Simulation summary

We ran DFT (PBEsol) on CoTi₄C₄ (#129) and found that its volume of the unit cell is 181.4 Å³, its number of atoms in the cell is 18 and its volume per atom is 10.08 Å³.
We ran r2SCAN+rVV10 on URaS₃ (#62) and found that its volume of the unit cell is 578.6 Å³ and its number of atoms in the cell is 20.
When zinc(II) oxide (ZnO) is calculated with Tersoff (force field), the volume of the unit cell is 47.17 Å³ and the number of atoms in the cell is 4.
When rocksalt barium monoxide is calculated with DFT-LDA, the volume of the unit cell (8 atoms) is 163.2 Å³.
When ZnCoMn₂ (#99) is calculated with DFT (PBEsol) (remark: doubtful), the volume of the unit cell is 45.50 Å³ and the number of atoms in the cell is 4.
When FrCl₄ (#14) is calculated with r2SCAN+rVV10, the volume of the unit cell (Z = 4) is 645.6 Å³ and the volume per atom is 32.28 Å³.
We ran DFT (PBE) on FeB-type hafnium monosilicide and found that its volume of the unit cell (Z = 4) is 137.5 Å³.
When Be₂CoFe (#139) is calculated with r2SCAN meta-GGA, the volume of the unit cell (Z = 2) is 75.92 Å³.
We ran PET-OMat (a learned potential that was trained on PBE), at its own relaxed structure and not DFT's on In₃Ce (#221) and found that its volume of the unit cell is 105.0 Å³ and its number of formula units Z is 1.
When IrZnH₆ (#148) is calculated with r2SCAN meta-GGA, the volume of the unit cell (hexagonal axes, Z = 3) is 183.0 Å³ and the volume per atom is 7.626 Å³.
We ran r2SCAN meta-GGA on TaMoCo4 (F-43m) (remark: doubtful: a missing or small moment may come from starting with too little spin, or none) and found that its volume of the unit cell (Z = 4) is 288.5 Å³.
We ran r2SCAN meta-GGA on Cu₂Ba₂AsSbF₂ (#99) and found that its volume of the unit cell (Z = 1) is 173.4 Å³.
When C4H7LiO2 (P21/c) is calculated with r2SCAN+rVV10, the volume of the unit cell is 486.1 Å³ and the number of atoms in the cell is 56.
We ran PET-OMat-S (machine-learned potential) on Mo₄VNb₃ (#123) and found that its volume of the unit cell (Z = 1) is 130.7 Å³.
When Rh₈W (#139) is calculated with r2SCAN meta-GGA, the volume of the unit cell (Z = 2) is 250.3 Å³.
When Ag₂WMg (#10) is calculated with r2SCAN meta-GGA, the volume of the unit cell is 1368 Å³ and the number of formula units Z is 20.
When ZnPtY₂ (#225) is calculated with r2SCAN meta-GGA, the volume of the unit cell is 346.9 Å³ and the number of atoms in the cell is 16.
We ran DFT (PBEsol) on Zn₂SrF₆ (#12) and found that its volume of the unit cell (Z = 2) is 263.1 Å³.
When ordered Ga₀.₂Al₀.₈P (#44) is calculated with r2SCAN meta-GGA, the volume of the unit cell is 410.0 Å³ and the number of atoms in the cell is 20.
When GaInLiNaS₄ (#82) is calculated with DFT (PBEsol), the volume of the unit cell is 372.6 Å³, the number of atoms in the cell is 16 and the volume per atom is 23.29 Å³.
When LiAgBaSe₂ (#67) is calculated with SevenNet-l3i5+D3(BJ) (machine-learned potential), the volume of the unit cell is 489.9 Å³ and the number of atoms in the cell is 20.
We ran r2SCAN meta-GGA on Hf2IrHg (P4/nmm) and found that its volume of the unit cell is 154.7 Å³ and its number of atoms in the cell is 8.
We ran r2SCAN meta-GGA on indium(I) tetrafluoroborate (InBF₄) (#160) and found that its volume of the unit cell (hexagonal axes) is 302.8 Å³ and its number of atoms in the cell is 18.
We ran DFT (PBEsol) on La2RuGe (Amm2) and found that its volume of the unit cell (Z = 2) is 193.4 Å³.